{"formula": "Sr2TiNbO6", "sg": "I4/m", "xc": "PBEsol", "entropy (298.15 K) [J/(mol K)]": 217.7}
{"formula": "hcp Pd", "sg": "P63/mmc", "xc": "PET-OMAD-S (machine-learned potential)", "entropy (298.15 K) [J/(mol K)]": 36.63, "observed": "Pd (Fm-3m): standard entropy = 37.57 J/(mol K) (298.15 K)"}
{"formula": "CaAgSb", "sg": "P63mc", "xc": "r2SCAN", "entropy (298.15 K) [J/(mol K)]": 127.32}
{"formula": "TiSi2C3", "sg": "P3m1", "xc": "PET-OMAD-S (machine-learned potential)", "entropy (298.15 K) [J/(mol K)]": 68.64}